Within G0W0@r2SCAN (with r2SCAN's spin-orbit coupling added), Na2Mo2O7 (space group Cmce) is found to have a calculated energy difference between the lowest direct and fundamental quasiparticle gaps (G₀W₀ including spin–orbit coupling) of 0.00 eV.